First-principles data

r2SCAN shifted to the HSE06 gap run on nickel chromium sulfide (NiCr2S4) [C2/m] finished: refractive index n (λ → ∞) = 3.41, electronic dielectric constant = 11.6, index of refraction n for 589 nm light = 3.88, birefringence in the long-wavelength limit = 0.238, birefringence Δn at 589 nm = 0.698, direct absorption edge (α = 1 μm⁻¹) = 1.65 eV